We ran r2SCAN+rVV10 shifted to the HSE06 gap on C₃₂H₂₈N₁₀O₄S₂ in P1̄, #2 and found that its onset of direct absorption at 1 per μm is 3.54 eV, its theoretical onset above band gap is 0.70 eV, its onset of direct absorption at 10 per μm is 3.93 eV, its direct absorption at 589 nm is 0.00 per μm and its efficiency of an ideal solar cell 0.5 μm thick by direct absorption is 1.7 %.
When Sc₅GaGe₂ in I4/mcm, #140 is calculated with r²SCAN, the interband ε2 (0.5 eV) is 57, the interband ε2 (0.75 eV) is 34, the interband ε2 (1 eV) is 35, the interband ε2 (1.25 eV) is 31, the interband ε2 (1.5 eV) is 20 and the interband ε2 (2 eV) is 13.
We ran r²SCAN on AlB2-type HfB2 in P6/mmm and found that its net magnetic moment is 0.0 μB per atom.
We ran r²SCAN on YZrGe in I4/mmm, #139 and found that its shear modulus is 43.4 GPa, its Young's modulus is 110 GPa, its Poisson ratio is 0.27, its density is 6.09 g/cm³, its hydrostatic bulk modulus is 77.9 GPa and its universal anisotropy index is 0.68.
We ran r²SCAN on WMo₂Cr in P4/mmm, #123 and found that its lattice constant a is 3.092 Å, its lattice constant c is 6.173 Å, its density is 12.03 g/cm³ and its mean distance to the nearest neighbour is 2.659 Å.
We ran r2SCAN+rVV10 on HgPdO₂ in C2/m, #12 and found that its volume is 14 Å³ per atom.
When La₂CuAu₄Al₃ in P4̄m2, #115 is calculated with r²SCAN, the resistivity times mean free path along worst axis is 33.3 ×10⁻¹⁶ Ω m².
When SrB₅O₇F₃ in Cmc2₁, #36 (at 300 kelvin) is calculated with r²SCAN, the frequency below which heat is carried (50%) is 66 cm-1.
When TiIr in Pm-3m is calculated with r²SCAN, the density is 13.31 g/cm³, the cohesive energy is 6.73 eV/atom and the states at Fermi level is 0.943 per eV per atom.
We ran PBEsol+DMFT at 600 K with a fixed double counting, paramagnetic on V₄Mn₂C₅ in C2/m, #12 (double counting: fixed, bands: pbesol, kelvin: 600) and found that its paramagnet's gap by DMFT is 0.0 eV, its paramagnet's largest lasting local moment along one axis by DMFT is 1.61 μB and its largest instantaneous local moment along one axis by DMFT is 2.42 μB.
We ran r2SCAN+rVV10 on La₂I₅ in P2₁/m, #11 and found that its sizes of spin moments (with spin-orbit coupling, La) is 0.19 μB.
When CaPbCl4 in P4/mmm is calculated with rSCAN, the formation energy is -2.0 eV per atom.
We ran WC on Li₂HfZn₃ in P4/mmm, #123 and found that its density of states within about 0.2 eV of the Fermi level is 0.517 states/eV per atom.
When BaLuCuSe₃ in Cmcm, #63 is calculated with r2SCAN+rVV10, the hole mass (along a) is 0.36 m_e, the hole mass (along c) is 1.1 m_e and the hole mass (along b) is 1.4 m_e.
When RbAmTe₄ in P4/nbm, #125 is calculated with r2SCAN+rVV10, the states at Fermi level with spin-orbit coupling is 0.81 per eV per atom.
We ran PBEsol on Cd₂Zn₂S₃Te in P3m1, #156 and found that its elastic constant C44 is 16.57 GPa, its Poisson's ratio (Hill average) is 0.348, its longitudinal speed of sound in a polycrystal is 4.098 km/s, its transverse speed of sound in a polycrystal is 1.980 km/s and its elastic Debye temperature is 229.9 K.
When a disordered solid solution of Ni₀.₅Zn₀.₅WO₄ in P2/c, #13 is calculated with r2SCAN+U, the formation energy is -2.0 eV per atom.
When Cs₂AlPu₃O₁₂ in C2/m, #12 is calculated with r2SCAN+U, the field gradient Vzz (Cs) is 1.20 ×10²¹ V/m², the field gradient's asymmetry (Cs) is 0.26, the quadrupole coupling size (Cs) is 0.099 MHz, the highest NQR line (Cs) is 0.021 MHz, the field gradient Vzz (Al) is -1.42 ×10²¹ V/m² and the field gradient's asymmetry (Al) is 0.01.
When LaRhIrAs₂ in P4/nmm, #129 is calculated with r²SCAN, the states at Fermi level with spin-orbit coupling is 0.55 per eV per atom.
We ran r²SCAN on Mn₃RhN antiperovskite (remark: metallic, and in good metals electrons carry most of the heat) and found that its electronic thermal conductivity by Wiedemann Franz at 300 K (PBEsol) is 17 W/(m K), its bulk over shear modulus is 1.70, its longitudinal sound speed is 6.03 km/s, its transverse sound speed is 3.46 km/s, its mean sound speed is 3.85 km/s, its Debye temperature is 499 K and its minimum lattice thermal conductivity is 1.4 W/(m K).
When LaRh2O6 in P-31m is calculated with HSE06, the theoretical band gap is 0.5 eV.
We ran PBEsol on IrSi in P4/nmm and found that its lowest optical phonon at the zone centre (negative if imaginary) is 87.77 cm⁻¹.
When CsNdNb₂O₇ in Pmc2₁, #26 is calculated with HSEsol (remark: 4f moments left out), the net magnetic moment is 0.0 μB per atom.
We ran r²SCAN on V₅Mn₄Fe in P4/mmm, #123 and found that its electrons per atom (filled shells, V 3d) is 3.9, its band centre from the Fermi level (filled shells, V 3d) is -2.00 eV, its electrons per atom (filled shells, Mn 3d) is 5.8, its band centre from the Fermi level (filled shells, Mn 3d) is -2.51 eV, its electrons per atom (filled shells, Fe 3d) is 6.7 and its band centre from the Fermi level (filled shells, Fe 3d) is -3.16 eV.